Computed values

At the r²SCAN+rVV10 level, GeTeU [I4/mmm, tetragonal] shows a net magnetization of 0.00 μ_B/atom.
At the r²SCAN+rVV10 level, Cu3K3S2Se [Cmcm, orthorhombic] shows a net magnetization of 0.00 μ_B/atom.
According to DFT-r2SCAN, DyNaPbSn [P4mm, tetragonal] (remark: 4f moments left out) has a net magnetization of 0.00 μ_B/atom.
According to DFT-r2SCAN, Ti4MnBeSi2 [I4/mcm] has a net magnetization of 0.00 μ_B/atom.
According to DFT-r2SCAN, Ru2CuBe3 [P-3m1] has a net magnetization of 0.00 μ_B/atom.
According to DFT-r2SCAN, LiS2Sb [P21/m, monoclinic] has a net magnetization of 0.00 μ_B/atom.
According to DFT-PBE, BIrTh [P21/c, monoclinic] has a net magnetization of 0.00 μ_B/atom.
According to DFT-r2SCAN, CaF11NaZr2 [C2/m, monoclinic] has a net magnetization of 0.00 μ_B/atom.
According to DFT-r2SCAN, GeLi2O6Te [R3, rhombohedral] has a net magnetization of 0.00 μ_B/atom.
According to r²SCAN+rVV10, BC2N [Pm, monoclinic] has a net magnetization of 0.00 μ_B/atom.
According to r²SCAN+rVV10, BiClMgO2 [P21/m, monoclinic] has a net magnetization of 0.00 μ_B/atom.
According to r²SCAN+rVV10, KO2Sc [P63/mmc, hexagonal] has a net magnetization of 0.00 μ_B/atom.
At the DFT-PBE level, F6Li2Si [P21212, orthorhombic] shows a net magnetization of 0.00 μ_B/atom.
At the DFT-r2SCAN level, C3Co2Sc3Zn [Cccm, orthorhombic] shows a net magnetization of 0.00 μ_B/atom.
At the DFT-r2SCAN level, AlB2Ti3 [Pmmm, orthorhombic] shows a net magnetization of 0.00 μ_B/atom.
At the DFT-r2SCAN level, LaScSe3 [Pnma, orthorhombic] shows a net magnetization of 0.00 μ_B/atom.
At the DFT-r2SCAN level, LaOS [Cmce, orthorhombic] shows a net magnetization of 0.00 μ_B/atom.
According to r²SCAN+U, F3NiRb [P63/mmc, hexagonal] has a net magnetization of 0.00 μ_B/atom. Experiment gives F3NiRb (6H hexagonal perovskite, P63/mmc) a saturation moment per atom of 0.152 μB (4.2 K).
According to DFT-HSE06, AlCaLaO4 [I4mm, tetragonal] has a net magnetization of 0.00 μ_B/atom.
According to r²SCAN+rVV10, BrCl7Cs4Ge2 [Cm, monoclinic] has a net magnetization of 0.00 μ_B/atom.
At the r²SCAN+rVV10 level, MgN2Ti [R-3m, rhombohedral] shows a net magnetization of 0.00 μ_B/atom.
According to DFT-r2SCAN, B2Ca3Li10O11 [C2/m, monoclinic] has a net magnetization of 0.00 μ_B/atom.
According to DFT-r2SCAN, TlCuThSe3 [Cmcm] has a net magnetization of 0.00 μ_B/atom.
According to DFT-r2SCAN, Bi4Pa3Pt3 [I-43d, cubic] (remark: the magnetic order is undecided) has a net magnetization of 0.00 μ_B/atom.